{"formula": "monoclinic Cu1 F6 Te1", "sg": "#15", "xc": "r2SCAN meta-GGA", "cell volume [Å³]": 447.0, "number of formula units Z": 4}
{"formula": "trigonal Al1 B1 N2", "sg": "#156", "xc": "DFT (PBEsol)", "cell volume (Z = 1) [Å³]": 32.81}
{"formula": "orthorhombic Co6 Hf1 Si6 Ti1 Zr1", "sg": "#42", "xc": "r2SCAN meta-GGA", "cell volume (60 atoms) [Å³]": 778.8}
{"formula": "diamond cubic Si", "sg": "#227", "xc": "CHGNet 0.3.0 (machine-learned potential)", "cell volume (8 atoms) [Å³]": 162.9, "volume per atom [Å³]": 20.36}